First-principles data

| Crystal | Symmetry | System | observed | Theory | Remark | Result |
|---|---|---|---|---|---|---|
| monoclinic SrSnGeO5 | C2/c, no. 15 | - | - | DFT (r2SCAN) | elastically unstable | density ρ 5.50 g/cc |
| triclinic Na3NiO3 | P-1, no. 2 | - | - | r2SCAN+U | - | density ρ 3.10 g/cc; ΔE vs. competing phases 19 meV atom⁻¹ |
| Pd5SbSe | P4/mmm | - | - | DFT (r2SCAN) | - | density ρ 10.29 g/cc; ΔE vs. competing phases 79 meV atom⁻¹; cohesion energy 3.93 eV per atom; total density of states (TDOS) at EF 0.67 per eV per atom |
| K2WOCl5 | I4mm | - | - | r2SCAN+U+rVV10 | - | density ρ 3.39 g/cc |
| tetragonal scandium orthotantalate (ScTaO4) | I41/a, no. 88 | - | - | DFT-PBEsol | - | density ρ 7.477 g/cc; average nearest-neighbor distance 1.944 Å; unit-cell parameter a 4.982 Å; cell length c 10.37 Å; average distance between Ta and its 4 nearest neighbours 1.904 Å |
| tetragonal Be2ZnP2 | P-4m2, no. 115 | - | - | DFT (r2SCAN) | - | density ρ 3.24 g/cc; ΔE vs. competing phases 5 meV atom⁻¹; cohesion energy 3.48 eV per atom |
| Rb2KHgInTeS3 | P21/c | - | - | DFT (r2SCAN) | - | density ρ 4.19 g/cc; ΔE vs. competing phases 18 meV atom⁻¹; cohesion energy 2.86 eV per atom |
| cubic BaLaAlTiO6 | F-43m, no. 216 | - | - | DFT (r2SCAN) | - | density ρ 6.28 g/cc; cohesion energy 6.59 eV per atom |
| non-crystalline AgSiSe (atomic ratio Ag:Si:Se = 25:6:69) | - | - | - | r2SCAN+rVV10 | a learned potential made the glass | density ρ 5.551 g/cc; Young modulus 26.805 GPa; average coordination number 3.533; bond length (mean) 2.582 Å; formation energy -0.053 eV per atom |
| ZrSnO3 | I4/m | - | - | DFT (r2SCAN) | - | density ρ 5.10 g/cc; ΔE vs. competing phases 194 meV atom⁻¹; cohesion energy 6.11 eV per atom |
| orthorhombic disodium metasilicate (Na2SiO3) | Cmc21, no. 36 | - | density = 2.61 g/cm³ (298 K) | DFT (r2SCAN) | - | density ρ 2.65 g/cc; ΔE vs. competing phases -46 meV atom⁻¹; cohesion energy 5.11 eV per atom |
| Dy2CuB8O16 | P21/c | - | - | DFT (r2SCAN) | - | density ρ 4.59 g/cc |
| trigonal Zr2CS2 | P-3m1, no. 164 | - | - | r2SCAN+rVV10 | - | density ρ 4.65 g/cc; ΔE vs. competing phases 189 meV atom⁻¹; cohesion energy 6.56 eV per atom; total density of states (TDOS) at EF 0.17 per eV per atom |
| non-crystalline Al–Hf–Y–Ti–O (16.3 at.% Al, 9.3 at.% Hf, 6.3 at.% Y, 5.2 at.% Ti and 62.9 at.% O) | - | - | - | r2SCAN+rVV10 | a learned potential made the glass | density ρ 5.435 g/cc; Young modulus 133.329 GPa; average cation CN 5.519; bond length (mean) 2.015 Å; formation energy -3.477 eV per atom |
| amorphous Sn44In29Zn17W10 oxide | - | - | - | r2SCAN+rVV10 | a learned potential made the glass | density ρ 6.63 g/cc |
| tetragonal In2GeTe | I-42d, no. 122 | - | - | DFT (r2SCAN) | - | density ρ 5.45 g/cc; ΔE vs. competing phases -12 meV atom⁻¹; cohesion energy 2.98 eV per atom |
| cubic Mn3MoN4 | P-43m, no. 215 | - | - | DFT (r2SCAN) | - | density ρ 5.37 g/cc; ΔE vs. competing phases 29 meV atom⁻¹; cohesion energy 4.90 eV per atom |
| cubic Mo2ReAl | Fm-3m, no. 225 | - | - | DFT (r2SCAN) | - | density ρ 11.19 g/cc; ΔE vs. competing phases 220 meV atom⁻¹; cohesion energy 5.59 eV per atom; total density of states (TDOS) at EF 0.74 per eV per atom |
| monoclinic Ta3V | Pm, no. 6 | no spin | - | DFT (r2SCAN) | - | density ρ 14.38 g/cc; cohesion energy 7.16 eV per atom; total density of states (TDOS) at EF 0.777 per eV per atom |
| non-crystalline GaSeS (atomic ratio Ga:Se:S = 12:53:35) | - | - | - | r2SCAN+rVV10 | a learned potential made the glass | density ρ 3.67 g/cc |
| tetragonal NbOF | P4/mmm, no. 123 | - | - | DFT (r2SCAN) | - | density ρ 4.61 g/cc; ΔE vs. competing phases 81 meV atom⁻¹; cohesion energy 6.15 eV per atom; total density of states (TDOS) at EF 0.25 per eV per atom |
| cubic Ca6Sc2O | Fm-3m, no. 225 | - | - | DFT (r2SCAN) | - | density ρ 2.045 g/cc; average nearest-neighbor distance 2.732 Å; unit-cell parameter a 10.40 Å; mean distance d_avg of the 12 nearest atoms from the Sc site 3.680 Å |
| non-crystalline La–Si–Al–O (20.1 at.% La, 10.6 at.% Si, 7.2 at.% Al and 62.1 at.% O) | - | - | - | a learned potential | - | density ρ 4.777 g/cc; atomic number density ρ0 67.287 atoms/nm³; average cation coordination 5.717 |
| Co2PdO4 | P-3m1 | - | - | DFT (r2SCAN) | - | density ρ 6.73 g/cc; ΔE vs. competing phases 75 meV atom⁻¹; cohesion energy 4.60 eV per atom; total density of states (TDOS) at EF 0.33 per eV per atom |